crystal & symmetry & theory & result \\
\hline
C12H10ClN3O4 & P-1, No. 2 & r2SCAN+rVV10 & unit cell volume (60 atoms) 585.6 Å³ \\
Pt2Rh3Al5 & P4/mmm & r2SCAN & unit cell volume (10 atoms) 137.0 Å³ \\
PdCu2 & C2/m, No. 12 & EAM (force field) & unit cell volume (12 atoms) 155.6 Å³; volume per atom 12.97 Å³ \\
RePt8 & I4/mmm, No. 139 & GFN1-xTB (tight binding) & unit cell volume (Z = 2) 311.2 Å³ \\
Nb2Co2Ga & P4/mbm & MACE-MPA-0 (machine-learned potential) & unit cell volume 144.9 Å³; number of atoms in the cell 10; volume per atom 14.49 Å³ \\
InGaTe3 & C2/m, No. 12 & r2SCAN & unit cell volume 638.6 Å³; number of formula units Z 4 \\
TaO(PO4) & Pnma & HSE06 & unit cell volume (28 atoms) 407.7 Å³; volume per atom 14.56 Å³ \\
SnGe3 & Imm2, No. 44 & LDA & unit cell volume 391.6 Å³; number of formula units Z 4; volume per atom 24.47 Å³ \\
TaNb2Co6Cu3 & Immm, No. 71 & PBEsol & unit cell volume (24 atoms) 288.6 Å³ \\
diamond cubic Si & Fd-3m & LDA & unit cell volume 156.6 Å³; number of atoms in the cell 8 \\
PtIn2 & Fm-3m, No. 225 & PBE+SOC & unit cell volume (12 atoms) 270.9 Å³; volume per atom 22.58 Å³ \\
Pb2B2O5 & C2/c & r2SCAN & unit cell volume 533.5 Å³; number of formula units Z 4 \\
LaNi4PdAs3 & Cmcm, No. 63 & r2SCAN & unit cell volume (36 atoms) 562.0 Å³; volume per atom 15.61 Å³ \\
TiMo3B8 & P6/mmm, No. 191 & r2SCAN & unit cell volume 103.8 Å³; number of atoms in the cell 12 \\
Li2IrGa & F-43m & PBEsol & unit cell volume 210.7 Å³; number of formula units Z 4; volume per atom 13.17 Å³ \\
Zr4IrPdP2 & Pm, No. 6 & r2SCAN & unit cell volume 145.4 Å³; number of formula units Z 1 \\